Simulation summary

Q: What does DFT (r2SCAN) give for SrHfGeO5 in C2/c?
A: The isochoric heat capacity (50 K) is 29.6 J/(mol K), the isochoric heat capacity (100 K) is 71.2 J/(mol K), the isochoric heat capacity (200 K) is 124.8 J/(mol K), the isochoric heat capacity (298 K) is 152.8 J/(mol K), the isochoric heat capacity (600 K) is 184.0 J/(mol K) and the isochoric heat capacity (1000 K) is 193.6 J/(mol K).

Q: What does DFT (r2SCAN) give for sillenite-type Bi₁₂GeO₂₀?
A: The isochoric heat capacity (50 K) is 214 J/(mol K), the isochoric heat capacity (100 K) is 389 J/(mol K), the isochoric heat capacity (200 K) is 591 J/(mol K), the isochoric heat capacity (298 K) is 686 J/(mol K), the isochoric heat capacity (600 K) is 782 J/(mol K) and the isochoric heat capacity (1000 K) is 808 J/(mol K).

Task: estimate the r2SCAN+rVV10 result for B₂H₆ in P2₁/c.
Answer: isochoric heat capacity (50 K) 20.8 J/(mol K), isochoric heat capacity (100 K) 39.2 J/(mol K), isochoric heat capacity (200 K) 55.2 J/(mol K), isochoric heat capacity (298 K) 71.2 J/(mol K), isochoric heat capacity (600 K) 115.2 J/(mol K) and isochoric heat capacity (1000 K) 151.2 J/(mol K)

Q: What does DFT (r2SCAN) give for AgGeSiP₃ in Cm?
A: The isochoric heat capacity (50 K) is 31.8 J/(mol K), the isochoric heat capacity (100 K) is 66.6 J/(mol K), the isochoric heat capacity (200 K) is 111.0 J/(mol K), the isochoric heat capacity (298 K) is 129.0 J/(mol K), the isochoric heat capacity (600 K) is 144.0 J/(mol K) and the isochoric heat capacity (1000 K) is 147.6 J/(mol K).